At the a photovoltaic cell's simulation (drift-diffusion, with G0W0's gap and AMSET on r2SCAN's bands) level, TlYTe4 [P4/nbm] (light: 638, lifetime: 1, gap: G0W0, bands: semilocal) shows a monochromatic cell efficiency η at 638 nm of 6.99 %, a Voc (638 nm laser) of 0.27 V, a short-circuit current density Jsc normalized to laser irradiance at 638 nm of 424 mA/W and a FF (laser, λ = 638 nm) of 61 %.